First-principles data

NiRuPt6 (space group C2/m) / DFT (r2SCAN) / magnetic polarization J: 0.43 T / spin polarization at E_F: 11 %
tetragonal Ga₃Ni₁₂Co (space group P4/mmm) / DFT (r2SCAN) / magnetic polarization J: 0.48 T / spin polarization at E_F: -58 %
V6SnSi (space group Pm-3) / DFT (r2SCAN) / magnetic polarization J: 0.15 T / spin polarization at E_F: -46 %
monoclinic NpKCsS₃ (space group C2/c) / r²SCAN+rVV10 / magnetic polarization J: 0.17 T
monoclinic CoCr₃P₄O₁₆ (space group Pm) / r²SCAN+U / magnetic polarization J: 0.22 T
triclinic NpHgCl₅ (space group P-1) / r²SCAN+rVV10 / magnetic polarization J: 0.17 T
rhombohedral NaNiC₂O₆ (space group R-3) / r²SCAN+U / magnetic polarization J: 0.11 T / spin polarization at E_F: 100 %
monoclinic Mn₂Ag₅F₁₂ (space group C2/m) / r²SCAN+U / magnetic polarization J: 0.30 T